Simulation summary

the Pd-Au-Sn compound Pd9AuSn2 (P4/mmm) was studied in DFT-r2SCAN, where its unit-cell volume equals 190.4 Å³ and its number of atoms in the cell equals 12.

Within DFT-r2SCAN, scandium gallium nitride (Sc2GaN3) (P3m1) is found to have a unit cell volume (Z = 1) of 80.59 Å³.

strontium copper oxide (Sr2Cu2O5) (Pbam) was studied in HSEsol, where its unit cell volume equals 214.2 Å³ and its number of formula units Z equals 2.

H4CaMgO4 (C2/m) was studied in PBE+D3(BJ), where its unit cell volume equals 185.4 Å³ and its number of atoms in the cell equals 20.

Within DFT-r2SCAN, Mg3Tb2Si3O12 (Iba2) is found to have a cell volume (160 atoms) of 1715 Å³ and a volume per atom of 10.72 Å³.

Within DFT-PBEsol, the Zr-Ni-Cu compound ZrNiCu4 (F-43m) is found to have a volume of the unit cell of 306.5 Å³, a number of atoms in the cell of 24 and a volume per atom of 12.77 Å³.

Within BLYP, niobium oxide (Nb2O5) (C2/m) (remark: doubtful: a label or description may not fit the structure that was computed) is found to have a cell volume (Z = 2) of 261.1 Å³.

Within DFT-PBE, the Au-Ag-Zn compound AuAgZn6 (R-3m) is found to have a conventional cell volume (hexagonal axes, 24 atoms) of 374.5 Å³.

Ag3Zn2SbO6 (C2/m) was studied in r²SCAN+rVV10, where its volume of the unit cell (24 atoms) equals 309.4 Å³ and its volume per atom equals 12.89 Å³.

zirconium niobium tin antimonide (ZrNbSn2Sb2) (P4mm) was studied in MS-PBEl, where its unit-cell volume equals 135.6 Å³, its number of atoms in the cell equals 6 and its volume per atom equals 22.60 Å³.

LiInAsCl (R3m) was studied in revPBE, where its volume of the unit cell (hexagonal axes, 12 atoms) equals 346.4 Å³.

Within r²SCAN+rVV10, ReSnO4Cl (Pmn2_1) is found to have a volume of the conventional unit cell (14 atoms) of 240.9 Å³.

Within DFT-r2SCAN, Hg4PbSe2Te3 (I-4m2) is found to have a unit-cell volume of 704.8 Å³ and a number of formula units Z of 2.

the Cu-In-Sn compound Cu2In3Sn (Fmm2) was studied in DFT-r2SCAN, where its cell volume V (24 atoms) equals 473.0 Å³.

Within DFT-r2SCAN, Sr4SiI4 (C2/m) is found to have a unit cell volume (Z = 4) of 1518 Å³ and a volume per atom of 42.18 Å³.

CePO4 (Cmcm) was studied in r²SCAN+U, where its unit cell volume (Z = 4) equals 328.8 Å³.

Within r²SCAN+rVV10, SeI2Cl6 (C2/c) is found to have a unit-cell volume of 1140 Å³, a number of atoms in the cell of 36 and a volume per atom of 31.66 Å³.

Within HSEsol, the Mg-Sc-Pt compound MgScPt6 (P4/mmm) is found to have a volume of the conventional unit cell of 119.7 Å³, a number of formula units Z of 1 and a volume per atom of 14.97 Å³.

Within PET-OMAD-S (machine-learned potential), indium gallium aluminum phosphide (In3GaAl2P6) (C222) is found to have a unit cell volume of 545.6 Å³ and a number of atoms in the cell of 24.

Within DFT-r2SCAN, TlCrO3 (Pnma) is found to have a cell volume of 221.2 Å³ and a number of formula units Z of 4.

Within revPBE, TaHfCN (P3m1) is found to have a unit cell volume of 46.70 Å³ and a number of formula units Z of 1.

rubidium cadmium hafnium sulfide (Rb2CdHfS4) (P-6m2) was studied in DFT-PBE, where its unit cell volume (8 atoms) equals 257.6 Å³.

potassium rhodium selenide (KRhSe2) (R-3m) was studied in DFT-r2SCAN, where its conventional cell volume (hexagonal axes, 12 atoms) equals 274.2 Å³.

Within SevenNet-l3i5 (machine-learned potential), CuGeO2 (Cmc21) is found to have a volume of the unit cell (16 atoms) of 196.3 Å³.

Within DFT-PBEsol, InGaAlSb3 (Imm2) is found to have a unit cell volume (12 atoms) of 369.1 Å³.

Within SCAN, the W-Co-Al compound WCo2Al3 (P4/mmm) is found to have a cell volume (6 atoms) of 74.38 Å³.

RbCsGeI6 (F-43m) was studied in DFT-PBEsol, where its unit cell volume equals 1423 Å³, its number of atoms in the cell equals 36 and its volume per atom equals 39.53 Å³.

VMoPt12Pd2 (I4/mmm) was studied in DFT-HSE06, where its volume of the conventional unit cell (32 atoms) equals 476.1 Å³ and its volume per atom equals 14.88 Å³.

Within DFT-r2SCAN, the Sr-Ag-Zn compound Sr2Ag6Zn (P-3m1) is found to have a unit cell volume of 198.7 Å³ and a number of formula units Z of 1.

Within rVV10, AgSb2Te4 (R-3m) is found to have a unit cell volume (hexagonal axes) of 656.5 Å³ and a number of formula units Z of 3.

MgSnN2 (P3m1) was studied in SevenNet-0+D3(BJ) (machine-learned potential), where its volume of the conventional unit cell equals 56.25 Å³ and its number of atoms in the cell equals 4.

cubic CrN was studied in DFT-PBE (remark: not the ground state; doubtful), where its unit cell volume (Z = 4) equals 71.26 Å³ and its volume per atom equals 8.907 Å³.